Simulation summary

With r2SCAN meta-GGA, we obtain for La2Fe2Co15 (R-3m) a conventional cell volume (hexagonal axes, Z = 3) of 758.1 Å³.